Computed values

crystal	symmetry	functional	result
trigonal Ba3Hg2O5	P-3m1	r2SCAN+rVV10	unit-cell volume 227.0 Å³; number of atoms in the cell 10
orthorhombic CaCo2SiGe	Fmm2	DFT (PBEsol)	unit-cell volume (20 atoms) 301.1 Å³; volume per atom 15.06 Å³
monoclinic Li5AsO5	C2/m	MACE-MPA-0 (machine-learned potential)	unit-cell volume 203.2 Å³; number of formula units Z 2
hexagonal Mo3AsSe3	P6_3/m	DFT (PBE)	unit-cell volume (Z = 2) 286.2 Å³
HgCdSe2	P3m1	DFT (PBE)	unit-cell volume 120.9 Å³; number of atoms in the cell 4
trigonal WMo2O6	P-31m	r2SCANh	unit-cell volume (9 atoms) 97.74 Å³
alpha-zirconium	-	DFT (PBEsol)	unit-cell volume 44.96 Å³; number of atoms in the cell 2
rhombohedral Ba2HgB2O6	R-3m	DFT (PBE)	unit-cell volume (hexagonal axes) 480.5 Å³; number of formula units Z 3